compound, space group, case, functional, remark, result
HfZrO4, Pc, "F on O's site next to Ta on Hf's site, an ordered alloy", HSE06, -, binding energy (isolated defects minus complex) for Fermi energy at mid-gap -0.25 eV
Bi11Sb, Cm, -, r2SCAN+rVV10, -, single-crystal elastic constant C46 10.7 GPa
TeO2 (tellurium dioxide), Fdd2, -, PBEsol, doubtful, lattice parameter along the a axis 7.734 Å
AlTe (aluminum monotelluride), P63/mmc, -, r2SCAN+rVV10, -, E_f -0.4 eV atom⁻¹
Sb6SnTe10, R-3m, -, r2SCAN+rVV10, -, shear modulus 21.3 GPa; E-modulus 52.5 GPa; Poisson coefficient 0.23; crystal density 6.36 g/cm3; bulk modulus B 30.6 GPa; universal elastic anisotropy (AU) 1.7
Rb2S2 (rubidium disulfide), P-62m, -, r2SCAN+rVV10, -, hole effective mass in the ab plane 17 m₀; hole effective mass along [001] 1.7 m₀
Cl2NbS2, C2/m, -, r2SCAN+rVV10 shifted to the HSE06 gap, -, "calculated absorption threshold measured from the band-gap energy 0.48 eV; lowest photon energy with direct absorption coefficient α_dir ≥ 10 μm⁻¹ 3.67 eV; absorption coefficient at 589 nm from direct transitions 0.00 per μm; ideal solar cell efficiency η (thickness L = 0.5 μm, direct absorption) 8.1 %"
HfPb3S10V, P3m1, -, HLE17, -, DOS within ~0.4 eV of EF 0.233 states/eV per atom; spin polarization near EF 75.62 %; largest local magnetic moment (spin contribution) 2.124 μB
Al4BaBi2O12, I4/m, -, r²SCAN, -, lattice vibrational free energy at 50 K 75 meV atom⁻¹; lattice vibrational free energy at 100 K 74 meV atom⁻¹; lattice vibrational free energy at 200 K 67 meV atom⁻¹; lattice vibrational free energy at 298 K 53 meV atom⁻¹; lattice vibrational free energy at 600 K -23 meV atom⁻¹; lattice vibrational free energy at 1000 K -178 meV atom⁻¹
RbEuMo2O8, P4/nnc, -, r²SCAN, -, n-type DOS effective mass 2.8 m₀; NC (300 K) 1.1e+20 per cm³; energy separation to the next conduction band of the same spin 0.03 eV; separation between Ec↑ and Ec↓ 3.40 eV; effective hole mass 6.2 m₀; hole density-of-states effective mass 6.7 m₀
Bi2F11La, Ibam, -, HSE06, -, calculated band gap Eg 0.0 eV
Na3Se6V2Zr, C2/m, -, r2SCAN shifted to the HSE06 gap, -, "calculated absorption threshold measured from the band-gap energy 0.07 eV; lowest photon energy with direct absorption coefficient α_dir ≥ 10 μm⁻¹ 1.37 eV; absorption coefficient at 589 nm from direct transitions 0.26 per μm; ideal solar cell efficiency η (thickness L = 0.5 μm, direct absorption) 25.3 %"
Ag2Au3La4, C2/m, -, r²SCAN, -, interband part of Im ε(ω) at a photon energy of 3 eV 6.7; interband part of Im ε(ω) at a photon energy of 5 eV 6.6
O6PdTeZn, P-31c, -, r²SCAN, -, E_f -1.0 eV atom⁻¹
ThTe (thorium monotelluride), Pm-3m, -, r2SCAN+rVV10, -, Bader partial charge averaged over Th sites 1.20 e; Bader partial charge averaged over Te sites -1.20 e
Al2B2O7Sr, R-3c, "(01-12) facet, a half-occupied layer of O termination above a half-occupied layer of Sr, a half-occupied layer of O and B, from the bulk band edges", r²SCAN, -, conduction band minimum below the vacuum level 2.1 eV